Calculated properties

crystal; space group; method; remark; undoped Seebeck coefficient with scattering by density of states (600 K) [μV/K]; undoped Seebeck coefficient with scattering by density of states (900 K) [μV/K]
monoclinic Ba₂GeP₂; P2₁/c; r2SCAN+SOC; The undoped crystal's own electrons and holes change the coefficient by 10 μV/K or more up to 10¹⁸ per cm³ at 600 K and up to 10¹⁹ at 900 K, and the second set's often at heavier doping and lower temperature too. Those values, of which some even have their sign reversed, hang on the gap, and on giving electrons and holes the same relaxation time. r2SCAN usually makes a gap too narrow. HSE06 gives these bands a gap of 0.94 eV; -353; -298